1. MnSiF6 (space group #123): DFT-LDA volume of the conventional unit cell (Z = 1) 109.7 Å³
2. Cd2ZnS3 (space group #156): HSE06 hybrid DFT unit cell volume 141.6 Å³, number of atoms in the cell 6, volume per atom 23.59 Å³
3. Hg2SnGeP4 (space group #82): AM05 cell volume V 380.1 Å³, number of formula units Z 2
4. Cr4Te5 (space group I4/m): r2SCAN meta-GGA cell volume V (Z = 2) 452.0 Å³
5. BaPd8As4 (space group I4/m): r2SCAN meta-GGA cell volume 485.9 Å³, number of atoms in the cell 26, volume per atom 18.69 Å³
6. LaFe2Co3 (space group #191): DFT (PBE) unit cell volume (Z = 1) 89.58 Å³, volume per atom 14.93 Å³
7. B2O3 (space group #122): DFT (PBE) unit cell volume (Z = 8) 892.4 Å³
8. Ti2V3N5 (space group #12): r2SCAN meta-GGA unit cell volume (20 atoms) 184.8 Å³, volume per atom 9.240 Å³